1. Br6PbPd (space group No. 15): r2SCAN+rVV10 splitting of the top two valence bands 0.00 eV
2. CaPdRuSi2 (space group No. 119): PBEsol calculated VBM–CBM gap 0.00 eV